r2SCAN+rVV10 gives P63/mmc K3P(10-10) on P-4m2 AlGaAs2(100) [zincblende (110)] a work per unit area to separate the interface into two free surfaces of 0.67 J/m2, a d$_{min}$ (film–substrate) of 2.31 angstrom and an interface dipole potential of -2.52 eV. r2SCAN+rVV10 predicts that the PdAs$_{2}$(110) [Pa-3]/BAs(110) [F-43m] interface (remark: this method failed a lab check: work of separation) has a work per unit area to separate the interface into two free surfaces of 1.65 J/m2. r2SCAN+rVV10 predicts that Fd-3m MgAl2O4(110) on Fm-3m SrF2(110) has a work per unit area to separate the interface into two free surfaces of 1.05 J/m2, a d$_{min}$ (film–substrate) of 1.80 angstrom and an interface dipole potential of 1.34 eV. r2SCAN+rVV10 predicts that the ZrSi(001) [Cmcm]/Si$_{2}$N$_{2}$O(110) [Cmc2$_{1}$] interface (remark: this method failed a lab check: work of separation) has a work per unit area to separate the interface into two free surfaces of 2.03 J/m2. r2SCAN+rVV10 predicts that the BiOBr(001) [P4/nmm]/GaAs(100) [F-43m] interface has a work per unit area to separate the interface into two free surfaces of 0.396 J/m2, a d$_{min}$ (film–substrate) of 3.04 angstrom and an interface dipole potential of -0.0647 eV. r2SCAN+rVV10 predicts that the HoTe(100) [Fm-3m]/GaAs(110) [F-43m] interface (remark: this method failed a lab check: work of separation) has a work per unit area to separate the interface into two free surfaces of 1.06 J/m2. r2SCAN+rVV10 gives the Si$_{3}$N$_{4}$(10-10) [P6$_{3}$/m]/PbS(100) [Fm-3m] interface a work per unit area to separate the interface into two free surfaces of 1.29 J/m2, a d$_{min}$ (film–substrate) of 2.13 angstrom and an interface dipole potential of 1.55 eV. r2SCAN+rVV10 predicts that the SrNbO$_{3}$(010) [Pnma]/Cu(100) [Fm-3m] interface has a work per unit area to separate the interface into two free surfaces of 1.74 J/m2, a d$_{min}$ (film–substrate) of 2.15 angstrom and an interfacial contact potential of -2.68 eV. r2SCAN+rVV10 gives the VP(10-10) [P6$_{3}$/mmc]/TaNi$_{3}$(010) [Pmmn] interface a work per unit area to separate the interface into two free surfaces of 4.61 J/m2, a d$_{min}$ (film–substrate) of 2.31 angstrom and an interfacial contact potential of 0.464 eV. r2SCAN+rVV10 predicts that Fm-3m CoSi2(111) on P-3m1 CaMg2As2(0001) (remark: this method failed a lab check: work of separation) has a work per unit area to separate the interface into two free surfaces of 1.39 J/m2. r2SCAN+rVV10 predicts that the FeP$_{2}$(001) [Pnnm]/AgCoO$_{2}$(0001) [P6$_{3}$/mmc] interface has a work per unit area to separate the interface into two free surfaces of 2.28 J/m2, a d$_{min}$ (film–substrate) of 2.43 angstrom and an interface dipole potential of 0.92 eV. r2SCAN+rVV10 predicts that the SrBiO$_{3}$(10-1) [P2$_{1}$/c]/AlSb(110) [F-43m] interface has a work per unit area to separate the interface into two free surfaces of 2.29 J/m2, a d$_{min}$ (film–substrate) of 1.72 angstrom and an interface dipole potential of -1.26 eV. r2SCAN+rVV10 gives the AgScO$_{2}$(0001) [R-3m]/CdAs$_{2}$(110) [I4$_{1}$22] interface a work per unit area to separate the interface into two free surfaces of 2.05 J/m2, a d$_{min}$ (film–substrate) of 2.06 angstrom and an interface dipole potential of -0.423 eV. r2SCAN+rVV10 gives the TaBO$_{4}$(100) [I4$_{1}$/amd]/InGaP$_{2}$(100) [P-4m2] [zincblende (110)] interface a work per unit area to separate the interface into two free surfaces of 1.41 J/m2, a d$_{min}$ (film–substrate) of 2.12 angstrom and an interface dipole potential of 0.23 eV. r2SCAN+rVV10 gives C-ended tungsten carbide-structured WC(0001) with a Cr(110) overlayer a reversible work per unit area to separate the interface into two free surfaces of 7.33 J/m2, an adhesion energy W$_{ad}$ (capped at twice the metal's surface energy) of 6.27 J/m2, a wetting angle of 0 ° and an equilibrium interfacial distance d$_{0}$ of 1.29 angstrom. r2SCAN+rVV10 predicts that the Rb$_{2}$S(111) [Fm-3m]/Si(110) [Fd-3m] interface, fit 2 has a work per unit area to separate the interface into two free surfaces of 0.277 J/m2, a d$_{min}$ (film–substrate) of 3.48 angstrom and an interface dipole potential of -2.09 eV. r2SCAN+rVV10 gives the Ta$_{4}$AlC$_{3}$(0001) [P6$_{3}$/mmc]/Mo$_{5}$Si$_{3}$(101) [I4/mcm] interface a work per unit area to separate the interface into two free surfaces of 4.60 J/m2, a d$_{min}$ (film–substrate) of 2.49 angstrom and an interfacial contact potential of 0.384 eV. r2SCAN+rVV10 gives the YMg(100) [Pm-3m]/Gd$_{3}$GaO$_{6}$(110) [Cmc2$_{1}$] interface (remark: this method failed a lab check: work of separation) a work per unit area to separate the interface into two free surfaces of 1.60 J/m2. r2SCAN+rVV10 predicts that the InP(110) [F-43m]/MoSe$_{2}$(0001) [P6$_{3}$/mmc] interface has a work per unit area to separate the interface into two free surfaces of 0.273 J/m2, a d$_{min}$ (film–substrate) of 3.36 angstrom and an interface dipole potential of 0.0470 eV. r2SCAN+rVV10 gives the Pt$_{2}$Ge(10-10) [P-62m]/BaAgP(10-10) [P6$_{3}$/mmc] interface (remark: this method failed a lab check: work of separation) a work per unit area to separate the interface into two free surfaces of 1.93 J/m2. r2SCAN+rVV10 gives the K$_{3}$AuO(110) [Pm-3m]/AlGaN$_{2}$(100) [Pmc2$_{1}$] [wurtzite (11-20)] interface, fit 2 a work per unit area to separate the interface into two free surfaces of 1.15 J/m2, a d$_{min}$ (film–substrate) of 1.78 angstrom and an interface dipole potential of -3.55 eV. r2SCAN+rVV10 predicts that the Ba$_{2}$ZrS$_{4}$(001) [I4/mmm]/AlInAs$_{2}$(112) [P-4m2] [zincblende (110)] interface has a work per unit area to separate the interface into two free surfaces of 0.53 J/m2, a d$_{min}$ (film–substrate) of 2.25 angstrom and an interface dipole potential of -1.53 eV. r2SCAN+rVV10 gives the LaSn$_{3}$(100) [Pm-3m]/Nb$_{2}$B$_{3}$(010) [Cmcm] interface, fit 2 a work per unit area to separate the interface into two free surfaces of 2.98 J/m2, a d$_{min}$ (film–substrate) of 2.77 angstrom and an interfacial contact potential of 0.265 eV. r2SCAN+rVV10 predicts that Fm-3m Mg2Si(110) on Pnnm CaCl2(110) has a work per unit area to separate the interface into two free surfaces of 0.523 J/m2, a d$_{min}$ (film–substrate) of 2.46 angstrom and an interface dipole potential of -0.291 eV. r2SCAN+rVV10 predicts that the CaWO$_{4}$(001) [I4$_{1}$/a]/ZnP$_{2}$(001) [P4$_{3}$2$_{1}$2] interface has a work per unit area to separate the interface into two free surfaces of 0.600 J/m2, a d$_{min}$ (film–substrate) of 2.13 angstrom and an interface dipole potential of -0.593 eV. r2SCAN+rVV10 gives the LaZn(110) [Pm-3m]/Mo(110) [Im-3m] interface a work per unit area to separate the interface into two free surfaces of 3.06 J/m2, a d$_{min}$ (film–substrate) of 2.65 angstrom and an interfacial contact potential of -1.47 eV. r2SCAN+rVV10 predicts that Pm-3m YPt3(110) on Pnma Bi2S3(100) (remark: this method failed a lab check: work of separation) has a work per unit area to separate the interface into two free surfaces of 1.84 J/m2. r2SCAN+rVV10 gives wurtzite-structured GaN(11−20) with a CuAu(101) overlayer (remark: this method failed its lab check) a reversible work per unit area to separate the interface into two free surfaces of 1.50 J/m2, an adhesion energy W$_{ad}$ (capped at twice the metal's surface energy) of 1.50 J/m2 and a wetting angle of 86 °. r2SCAN+rVV10 predicts that the SrSn(010) [Cmcm]/Fe$_{2}$B(101) [I4/mcm] interface has a work per unit area to separate the interface into two free surfaces of 1.43 J/m2, a d$_{min}$ (film–substrate) of 2.51 angstrom and an interfacial contact potential of -2.14 eV. r2SCAN+rVV10 predicts that the SrMg(100) [Pm-3m]/HgCdTe$_{2}$(001) [P-4m2] [zincblende (100)] interface (remark: this method failed a lab check: work of separation) has a work per unit area to separate the interface into two free surfaces of 1.55 J/m2. r2SCAN+rVV10 gives R3c BiFeO3(11-20) on Fd-3m Mg2GeO4(110) a work per unit area to separate the interface into two free surfaces of 3.04 J/m2, a d$_{min}$ (film–substrate) of 1.77 angstrom and an interface dipole potential of -0.38 eV. r2SCAN+rVV10 gives Ir(001) on ZrO2(111) (baddeleyite structure) (remark: this method failed a lab check: a work of adhesion's change between two substrates) a reversible work per unit area to separate the interface into two free surfaces of 1.63 J/m2, an adhesion energy W$_{ad}$ (capped at twice the metal's surface energy) of 1.63 J/m2 and a wetting angle of 123 °.